{"formula": "technetium rhodium silicide TcRhSi2", "sg": "P21", "xc": "GGA-PBE", "net magnetic moment [μB per formula unit]": 0.00}